Computed values

ordered AlP0.4As0.2Sb0.4 (Imm2), at p = 1.5 GPa by mBJ → hole mass (harmonic mean over directions) 0.311 m_e
RbAmSe4 (P4/nbm) by r²SCAN+rVV10 → net moment 1.01 μB per atom